ordered VS₁.₅Te₀.₅ (P3m1) by PBEsol+DMFT => Sommerfeld coefficient γ 16.620 mJ/(mol K²)
La₂AgCuO₂Te₂ (P4̄m2) by DFT (r2SCAN) => entropy of lattice vibrations at 50 K 57.6 J/(mol K), entropy of lattice vibrations at 100 K 133.6 J/(mol K), entropy of lattice vibrations at 200 K 240.8 J/(mol K), entropy of lattice vibrations at 298 K 312.8 J/(mol K), entropy of lattice vibrations at 600 K 446.4 J/(mol K), entropy of lattice vibrations at 1000 K 547.2 J/(mol K)
HgCrO₄ (Cmcm) by DFT (r2SCAN) => heat capacity at 50 K and constant volume 36.0 J/(mol K), heat capacity at 100 K and constant volume 63.6 J/(mol K), heat capacity at 200 K and constant volume 95.4 J/(mol K), heat capacity at 298 K and constant volume 113.4 J/(mol K), heat capacity at 600 K and constant volume 136.2 J/(mol K), heat capacity at 1000 K and constant volume 144.0 J/(mol K)
trilayer nickelate La₄Ni₃O₈ by r2SCAN+U => entropy of lattice vibrations at 50 K 28 J/(mol K), entropy of lattice vibrations at 100 K 104 J/(mol K), entropy of lattice vibrations at 200 K 255 J/(mol K), entropy of lattice vibrations at 298 K 375 J/(mol K), entropy of lattice vibrations at 600 K 614 J/(mol K), entropy of lattice vibrations at 1000 K 801 J/(mol K)
a-Si₃₂.₉Al₉.₃O₁₃.₉N₄₃.₉ by r2SCAN+rVV10 (remark: a learned potential made the glass) => vibrational entropy at 300 K 1.30 k_B per atom, zero-point vibrational energy 107 meV atom⁻¹
TaTi₂O₆ (P3̄1m), 67% unlike-species pairs, P3̄1m ordering by PBEsol+DMFT => Sommerfeld coefficient γ 23.040 mJ/(mol K²)
FeB-type HfSi by PET-OMAD-S (machine-learned potential) => lowest zone-center optical phonon frequency (negative if imaginary) 109.2 cm-1, linear CTE α_avg (300 K) 8.341 ppm/K, average Grüneisen parameter at room temperature 1.628, C_p(300 K) 45.02 J/(mol K), entropy (298.15 K) 56.38 J/(mol K)
Sc2Pd2Au (C2/c) by DFT (r2SCAN) => energy above the hull (EAH) 71 meV atom⁻¹, cohesive energy per atom 4.77 eV atom⁻¹, electronic density of states at the Fermi level N(E_F) 0.52 per eV per atom, γ_band 6.15 mJ/(mol K²), D_calc 9.25 g cm⁻³, E_form (SOC) -0.845 eV atom⁻¹
Y₂ZrCo₂ (Immm) by DFT (r2SCAN) => energy above the hull (EAH) 101 meV atom⁻¹, cohesive energy per atom 4.75 eV atom⁻¹, electronic density of states at the Fermi level N(E_F) 0.84 per eV per atom, γ_band 9.85 mJ/(mol K²), D_calc 6.21 g cm⁻³
La6Ni3Cu (P21/m) by DFT (r2SCAN) => energy above the hull (EAH) 55 meV atom⁻¹, cohesive energy per atom 4.30 eV atom⁻¹, electronic density of states at the Fermi level N(E_F) 0.92 per eV per atom, γ_band 21.7 mJ/(mol K²), D_calc 6.39 g cm⁻³
AlVO4 (P3121), element: V by harmonic phonons in HSE06 (as a correction to r2SCAN's) (remark: relaxed again to a volume 9% larger than its try's) => ω_upper/ω_lower of the lowest phonon gap (HSE06, 1 if none) 1.08, harmonic ZPVE at the HSE06 level 84.8 meV atom⁻¹, phonon entropy at 298 K calculated with the HSE06 hybrid functional 114.6 J/(mol K), lattice heat capacity at 298 K from HSE06 harmonic phonons 101.4 J/(mol K), average vibrational frequency of V (HSE06) 446 cm-1, HSE06 mean force constant of V 901 N/m
KAuO (I4/mmm) by DFT (r2SCAN) => entropy of lattice vibrations at 50 K 17.1 J/(mol K), entropy of lattice vibrations at 100 K 41.7 J/(mol K), entropy of lattice vibrations at 200 K 77.7 J/(mol K), entropy of lattice vibrations at 298 K 102.9 J/(mol K), entropy of lattice vibrations at 600 K 151.5 J/(mol K), entropy of lattice vibrations at 1000 K 189.0 J/(mol K)
Mo₂B (Cmcm), spin-orbit: if heavy by r2SCAN with the coupling to phonons => r2SCAN electronic specific heat coefficient γ, including any spin-orbit correction 3.67 mJ/(mol K²); vs experiment: Mo2B (I4/mcm): Sommerfeld coefficient = 8.52 mJ/(mol K²)
Sc4NiTe (Pnma) by DFT (r2SCAN) => energy above the hull (EAH) 13 meV atom⁻¹, cohesive energy per atom 4.47 eV atom⁻¹, electronic density of states at the Fermi level N(E_F) 0.89 per eV per atom, γ_band 12.54 mJ/(mol K²), D_calc 4.81 g cm⁻³, E_form (SOC) -0.625 eV atom⁻¹
Sr5Pt2 (C2/c) by DFT (r2SCAN) => energy above the hull (EAH) 7 meV atom⁻¹, cohesive energy per atom 3.54 eV atom⁻¹, electronic density of states at the Fermi level N(E_F) 0.55 per eV per atom, γ_band 9.03 mJ/(mol K²), D_calc 5.53 g cm⁻³, E_form (SOC) -0.595 eV atom⁻¹
BaSnRhGe2 (Fmm2) by PBEsol+DMFT => Sommerfeld coefficient γ 4.535 mJ/(mol K²)
ScOBr (Pmmn) by r2SCAN+D4, harmonic => r2SCAN ratio of the top to the bottom of the first phonon gap (1 if gapless) 1, zero-point vibrational energy (ZPVE) from the r2SCAN meta-GGA 51.2 meV atom⁻¹, r2SCAN phonon entropy S_ph(298 K) 79.5 J/(mol K)
Pt7Pd (Fm-3m), +0.75% biaxial strain in the (001) plane by PBEsol+DMFT => Sommerfeld coefficient γ 35.376 mJ/(mol K²)
Ag₅Au₁₂Al₂ (Immm) by DFT (r2SCAN) => energy above the hull (EAH) 16 meV atom⁻¹, cohesive energy per atom 3.43 eV atom⁻¹, electronic density of states at the Fermi level N(E_F) 0.27 per eV per atom, γ_band 12.2 mJ/(mol K²), D_calc 14.81 g cm⁻³, E_form (SOC) -0.136 eV atom⁻¹
IrPd₂Pt₉ (P4/mmm) by DFT (r2SCAN) => energy above the hull (EAH) 28 meV atom⁻¹, cohesive energy per atom 5.53 eV atom⁻¹, electronic density of states at the Fermi level N(E_F) 1.75 per eV per atom, γ_band 49.6 mJ/(mol K²), D_calc 19.79 g cm⁻³, E_form (SOC) 0.001 eV atom⁻¹
TaZr3Ti2N6 (P-3m1) by PBEsol+DMFT => Sommerfeld coefficient γ 10.15 mJ/(mol K²)
TaCoAl (Cmcm) by DFT (r2SCAN) => energy above the hull (EAH) 125 meV atom⁻¹, cohesive energy per atom 5.75 eV atom⁻¹, electronic density of states at the Fermi level N(E_F) 0.41 per eV per atom, γ_band 2.88 mJ/(mol K²), D_calc 10.38 g cm⁻³, E_form (SOC) -0.330 eV atom⁻¹
Ta5Ga3 (I4/mcm) by r2SCAN+DMFT at 600 K with a fixed double counting => smaller of the magnetic-ion shares of the valence and conduction band edge states in DMFT, taken as 0 when no gap exists or a wide band sets it 0.00 %, electronic heat capacity coefficient by DMFT 11.04 mJ/(mol K²)
Rb₅O (P4/mbm) by r2SCAN+rVV10, harmonic, at constant volume => r2SCAN harmonic phonon heat capacity at 298 K 147.0 J/(mol K)
ScMgZnSn (Pmmm) by DFT (r2SCAN) => energy above the hull (EAH) 29 meV atom⁻¹, cohesive energy per atom 3.03 eV atom⁻¹, electronic density of states at the Fermi level N(E_F) 0.31 per eV per atom, γ_band 2.92 mJ/(mol K²), D_calc 5.30 g cm⁻³, E_form (SOC) -0.408 eV atom⁻¹
CaCo₄In₆ (I4̄2m) by DFT (r2SCAN) => energy above the hull (EAH) 81 meV atom⁻¹, cohesive energy per atom 3.30 eV atom⁻¹, electronic density of states at the Fermi level N(E_F) 0.15 per eV per atom, γ_band 4.0 mJ/(mol K²), D_calc 7.34 g cm⁻³
a-Te-Ge (21 at.% Ge, balance Te) by r2SCAN+rVV10 (remark: a learned potential made the glass) => vibrational entropy at 300 K 5.88 k_B per atom, zero-point vibrational energy 19.0 meV atom⁻¹
MoRu₄Al₃ (P4/mmm) by DFT (r2SCAN) => energy above the hull (EAH) 0.0 meV atom⁻¹, cohesive energy per atom 5.83 eV atom⁻¹, electronic density of states at the Fermi level N(E_F) 0.32 per eV per atom, γ_band 6.08 mJ/(mol K²), D_calc 8.84 g cm⁻³
amorphous zinc germanium tungsten oxide (Zn₀.₆₅Ge₀.₂₅W₀.₁O₁.₄₅) by r2SCAN+rVV10 (remark: a learned potential made the glass) => vibrational entropy at 300 K 2.66 k_B per atom, zero-point vibrational energy 66.9 meV atom⁻¹
ZrCoRu₂B (P4/mmm) by DFT (r2SCAN) => energy above the hull (EAH) 49 meV atom⁻¹, cohesive energy per atom 6.30 eV atom⁻¹, electronic density of states at the Fermi level N(E_F) 0.42 per eV per atom, γ_band 4.90 mJ/(mol K²), D_calc 9.16 g cm⁻³
YHf₃Ru₄ (R3̄m) by DFT (r2SCAN) => energy above the hull (EAH) 21 meV atom⁻¹, cohesive energy per atom 6.77 eV atom⁻¹, electronic density of states at the Fermi level N(E_F) 0.24 per eV per atom, γ_band 4.48 mJ/(mol K²), D_calc 12.22 g cm⁻³, E_form (SOC) -0.728 eV atom⁻¹
Hf2NbRh6Zn3 (Immm) by PBEsol+DMFT => Sommerfeld coefficient γ 12.40 mJ/(mol K²)